Calculated properties

Task: estimate the DFT-HSE06 result for the point defect P_N in w-boron nitride [P63mc, #186].
Answer: charge-state transition level (+1/0) referenced to the VBM 0.30 eV and charge-state transition level (+1/0) under the CBM 6.23 eV

Q: What does DFT-HSE06 give for the point defect Ga_Sn in cassiterite (tin dioxide)?
A: The charge-state transition level (+1/0) referenced to the VBM is 0.36 eV, the charge-state transition level (+1/0) under the CBM is 2.48 eV, the charge-state transition level (0/-1) referenced to the VBM is 0.68 eV and the charge-state transition level (0/-1) under the CBM is 2.16 eV.

Task: estimate the r2SCAN+rVV10 with HSE06 band edges result for the point defect H_i in shcherbinaite (vanadium pentoxide).
Answer: charge-state transition level (+1/0) referenced to the VBM 2.46 eV and charge-state transition level (+1/0) under the CBM 0.80 eV

Task: estimate the r2SCAN+rVV10 with HSE06 band edges result for the point defect Cu_i in 2H-molybdenum disulfide.
Answer: charge-state transition level (+1/0) referenced to the VBM 1.38 eV and charge-state transition level (+1/0) under the CBM 0.09 eV

Q: What does r2SCAN with HSE06 band edges give for the point defect Al_Mg in Ga2MgBa2P4 [C2/m, #12]?
A: The charge-state transition level (+1/0) referenced to the VBM is 0.90 eV and the charge-state transition level (+1/0) under the CBM is 0.01 eV.

Task: estimate the DFT-r2SCAN result for the V_As-Si_As associate in cubic boron arsenide (remark: Si_As–v_As(+1) can rearrange into a lower defect; Si_As–v_As(0) can rearrange into a lower defect; at or just beyond a band edge in HSE06).
Answer: charge-state transition level (+1/0) referenced to the VBM -0.35 eV

Q: What does DFT-HSE06 give for the point defect V_K in Na2KP3O9 [P-1, #2] (remark: further charges may be stable)?
A: The charge-state transition level (0/-1) referenced to the VBM is 0.66 eV and the charge-state transition level (0/-1) under the CBM is 6.50 eV.

Q: What does DFT-HSE06 give for the point defect N_Se in GaCsSe3 [P21/c, #14] (site 4e at 0.05 0.68 0.86)?
A: The charge-state transition level (0/-1) referenced to the VBM is 1.69 eV and the charge-state transition level (0/-1) under the CBM is 1.04 eV.

Q: What does DFT-HSE06 give for the point defect Al_Sn in Sn7TiO16 [Immm, #71] (site 4i at 0 0 0.25)?
A: The charge-state transition level (+1/0) referenced to the VBM is 0.50 eV, the charge-state transition level (+1/0) under the CBM is 2.89 eV, the charge-state transition level (0/-1) referenced to the VBM is 0.52 eV and the charge-state transition level (0/-1) under the CBM is 2.87 eV.

Task: estimate the r2SCAN with HSE06 band edges result for the point defect Mg_Al in ordered In0.5Al0.5P [I-42d, #122].
Answer: charge-state transition level (0/-1) referenced to the VBM 0.15 eV and charge-state transition level (0/-1) under the CBM 2.20 eV

Q: What does r2SCAN with HSE06 band edges give for the point defect Cu_i in palladium(II) selenide (PdSe) [P42/mbc, #135]?
A: The charge-state transition level (+1/0) referenced to the VBM is 0.91 eV and the charge-state transition level (+1/0) under the CBM is 0.01 eV.

Q: What does r2SCAN with HSE06 band edges give for the point defect In_Rb in Rb2In2Te6O16 [P-1, #2] (remark: further charges may be stable)?
A: The charge-state transition level (+2/+1) referenced to the VBM is 1.63 eV, the charge-state transition level (+2/+1) under the CBM is 2.68 eV, the charge-state transition level (+1/0) referenced to the VBM is 1.74 eV and the charge-state transition level (+1/0) under the CBM is 2.57 eV.

Q: What does DFT-HSE06 give for the point defect As_Si in barium tetragermanate-type BaSi4O9 [P321, #150] (site 1a at 0 0 0)?
A: The charge-state transition level (+1/-1) referenced to the VBM is 3.88 eV and the charge-state transition level (+1/-1) under the CBM is 2.57 eV.

Task: estimate the DFT-HSE06 result for B on Be's site next to B on Be's site in wurtzite BeO [P63mc] (remark: the host may rearrange around B_Be–B_Be(-4); B_Be–B_Be(-4) may not be converged; B_Be–B_Be(-6) has rearranged away from the named sites; some electrons of B_Be–B_Be(-6) may be the host's own; B_Be–B_Be(-6) may not be converged).
Answer: charge-state transition level (-4/-6) referenced to the VBM 8.98 eV and charge-state transition level (-4/-6) under the CBM 0.60 eV

Q: What does DFT-HSE06 give for Fe on Sn's site in BaCu2SnS4 [P3121]?
A: The charge-state transition level (0/-1) referenced to the VBM is 0.25 eV, the charge-state transition level (0/-1) under the CBM is 1.36 eV, the charge-state transition level (-1/-2) referenced to the VBM is 1.56 eV and the charge-state transition level (-1/-2) under the CBM is 0.04 eV.

Task: estimate the r2SCAN with HSE06 band edges result for the point defect V_O in tetrabasic lead sulfate (Pb5O4(SO4)) (site 4e at 0.14 0.67 0.21) (remark: further charges may be stable).
Answer: charge-state transition level (+2/0) referenced to the VBM 2.15 eV and charge-state transition level (+2/0) under the CBM 1.30 eV